Calculated properties

LiYbBi (space group Pnma); r2SCAN+SOC (remark: The undoped crystal's own electrons and holes change the coefficient by 10 μV/K or more up to 10²¹ per cm³ at 300 K, up to 10²¹ at 600 K and up to 10²¹ at 900 K, and the second set's often at heavier doping and lower temperature too. Those values, of which some even have their sign reversed, hang on the overlap, and on giving electrons and holes the same relaxation time. r2SCAN can close a real gap; The holes are so heavy that they may hop rather than move in bands, which the calculation assumes); Seebeck coefficient S$_c$ of the undoped material at 300 K: -65 uV/K; Seebeck coefficient S$_c$ of the undoped material at 600 K: -71 uV/K; Seebeck coefficient S$_c$ of the undoped material at 900 K: -69 uV/K
RbCu$_3$S$_2$ (space group C2/m); HSE06+SOC; Seebeck coefficient α at 900 K without doping: -376 uV/K
Li$_8$Pb$_3$ (space group R$\bar{3}$m); r2SCAN+SOC (remark: The undoped crystal's own electrons and holes change the coefficient by 10 μV/K or more up to 10²⁰ per cm³ at 300 K, up to 10²¹ at 600 K and up to 10²¹ at 900 K, and the second set's often at heavier doping and lower temperature too. Those values hang on the overlap, and on giving electrons and holes the same relaxation time. r2SCAN can close a real gap. HSE06 gives these bands no gap); Seebeck coefficient α at 300 K without doping: 2 uV/K; Seebeck coefficient α at 600 K without doping: 4 uV/K; Seebeck coefficient α at 900 K without doping: 6 uV/K
PbPdO$_2$ (space group Imma); r2SCAN+SOC (remark: The undoped crystal's own electrons and holes change the coefficient by 10 μV/K or more up to 10¹⁹ per cm³ at 300 K, up to 10²⁰ at 600 K and up to 10²⁰ at 900 K, and the second set's often at heavier doping and lower temperature too. Those values hang on the overlap, and on giving electrons and holes the same relaxation time. r2SCAN can close a real gap. HSE06 gives these bands a gap of 0.94 eV); Seebeck coefficient S$_c$ of the undoped material at 300 K: 28 uV/K; Seebeck coefficient S$_c$ of the undoped material at 600 K: 18 uV/K; Seebeck coefficient S$_c$ of the undoped material at 900 K: 15 uV/K
BiInSe2 (space group R3m); HSE06+SOC; Seebeck coefficient S$_a$ of the undoped material at 300 K: -17 uV/K; Seebeck coefficient S$_a$ of the undoped material at 600 K: -9 uV/K; Seebeck coefficient S$_a$ of the undoped material at 900 K: 4 uV/K; Seebeck coefficient S$_c$ of the undoped material at 300 K: 51 uV/K; Seebeck coefficient S$_c$ of the undoped material at 600 K: 123 uV/K; Seebeck coefficient S$_c$ of the undoped material at 900 K: 122 uV/K
Tc$_2$P$_3$ (space group C2/m); HSE06+SOC; Seebeck coefficient α at 300 K without doping: 2 uV/K; Seebeck coefficient α at 600 K without doping: 4 uV/K; Seebeck coefficient α at 900 K without doping: 5 uV/K
Bi$_5$CuS$_8$ (space group C2); HSE06+SOC; undoped Seebeck coefficient along the best-conducting direction at 300 K: -462 uV/K; undoped Seebeck coefficient along the best-conducting direction at 600 K: -254 uV/K; undoped Seebeck coefficient along the best-conducting direction at 900 K: -183 uV/K; S (undoped, second-best conducting axis, 300 K): -37 uV/K; S (undoped, second-best conducting axis, 600 K): -11 uV/K; S (undoped, second-best conducting axis, 900 K): -2 uV/K
Nb$_2$FePtSn$_2$ (space group I$\bar{4}$2d); r2SCAN+SOC (remark: The undoped crystal's own electrons and holes change the coefficient by 10 μV/K or more up to 10¹⁸ per cm³ at 600 K and up to 10¹⁹ at 900 K, and the second set's often at heavier doping and lower temperature too. Those values, of which some even have their sign reversed, hang on the gap, and on giving electrons and holes the same relaxation time. HSE06 gives these bands a gap of 1.08 eV); Seebeck coefficient α at 600 K without doping: -391 uV/K; Seebeck coefficient α at 900 K without doping: -237 uV/K
CdSnSbAs (space group Cc); r2SCAN+SOC (remark: The undoped crystal's own electrons and holes change the coefficient by 10 μV/K or more up to 10¹⁹ per cm³ at 300 K, up to 10¹⁹ at 600 K and up to 10²⁰ at 900 K, and the second set's often at heavier doping and lower temperature too. Those values, of which some even have their sign reversed, hang on the gap, and on giving electrons and holes the same relaxation time. r2SCAN usually makes a gap too narrow. HSE06 gives these bands a gap of 0.09 eV); Seebeck coefficient S of the undoped material at 300 K along the principal axis of lowest conductivity: -87 uV/K; Seebeck coefficient S of the undoped material at 600 K along the principal axis of lowest conductivity: -70 uV/K; Seebeck coefficient S of the undoped material at 900 K along the principal axis of lowest conductivity: -68 uV/K
Ba$_2$Zn$_2$O$_2$TeSe (space group P3m1); HSE06+SOC; Seebeck coefficient S$_a$ of the undoped material at 900 K: -249 uV/K; Seebeck coefficient S$_c$ of the undoped material at 900 K: -1011 uV/K
InAl$_3$Te$_4$ (space group P6$_3$mc); r2SCAN+SOC (remark: The undoped crystal's own electrons and holes change the coefficient by 10 μV/K or more up to 10¹⁸ per cm³ at 900 K, and the second set's often at heavier doping and lower temperature too. Those values hang on the gap, and on giving electrons and holes the same relaxation time. r2SCAN usually makes a gap too narrow. HSE06 gives these bands a gap of 1.27 eV); Seebeck coefficient S$_a$ of the undoped material at 900 K: -371 uV/K
tetragonal Zr2Ni2AlBi (space group No. 122); HSE06+SOC; Seebeck coefficient S$_a$ of the undoped material at 600 K: -337 uV/K; Seebeck coefficient S$_a$ of the undoped material at 900 K: -262 uV/K; Seebeck coefficient S$_c$ of the undoped material at 600 K: -390 uV/K; Seebeck coefficient S$_c$ of the undoped material at 900 K: -322 uV/K
Ag$_2$VO$_2$(AsO$_4$) (space group P$\bar{1}$); r2SCAN+SOC (remark: The undoped crystal's own electrons and holes change the coefficient by 10 μV/K or more up to 10¹⁸ per cm³ at 900 K, and the second set's often at heavier doping and lower temperature too. Those values hang on the gap, and on giving electrons and holes the same relaxation time. r2SCAN usually makes a gap too narrow. HSE06 gives these bands a gap of 2.88 eV; The holes are so heavy that they may hop rather than move in bands, which the calculation assumes); Seebeck coefficient α at 900 K without doping: -554 uV/K
Zr2N2Se (space group P63/mmc); r2SCAN+SOC (remark: The undoped crystal's own electrons and holes change the coefficient by 10 μV/K or more up to 10¹⁸ per cm³ at 600 K and up to 10¹⁹ at 900 K, and the second set's often at heavier doping and lower temperature too. Those values hang on the gap, and on giving electrons and holes the same relaxation time. r2SCAN usually makes a gap too narrow); Seebeck coefficient S$_a$ of the undoped material at 300 K: -359 uV/K; Seebeck coefficient S$_a$ of the undoped material at 600 K: -217 uV/K; Seebeck coefficient S$_a$ of the undoped material at 900 K: -165 uV/K; Seebeck coefficient S$_c$ of the undoped material at 300 K: 409 uV/K
chalcopyrite-ordered InGaAs$_2$; HSE06+SOC; Seebeck coefficient S$_a$ of the undoped material at 600 K: -517 uV/K; Seebeck coefficient S$_a$ of the undoped material at 900 K: -332 uV/K; Seebeck coefficient S$_c$ of the undoped material at 600 K: -512 uV/K; Seebeck coefficient S$_c$ of the undoped material at 900 K: -329 uV/K
K2AgVS4 (space group Fddd); r2SCAN+SOC; Seebeck coefficient S$_a$ of the undoped material at 900 K: 825 uV/K; Seebeck coefficient S$_c$ of the undoped material at 900 K: 447 uV/K